{"formula": "SrZnPdF6", "sg": "P312", "case": "(0001) surface, ending in half a plane of ZnPd over 3 F", "xc": "r2SCAN meta-GGA", "change in distance of the outermost Zn atoms from the slab midplane on relaxation [Å]": -0.84, "change in distance of the outermost Pd atoms from the slab midplane on relaxation [Å]": -0.97}
{"formula": "Pt3CuZn", "sg": "C2/c", "xc": "r2SCAN meta-GGA", "orbital-resolved DOS at E_F for Pt 5d (eV⁻¹ per Pt atom)": 0.45, "orbital-resolved DOS at E_F for Cu 3d (eV⁻¹ per Cu atom)": 0.21, "orbital-resolved DOS at E_F for Zn 3d (eV⁻¹ per Zn atom)": 0.009}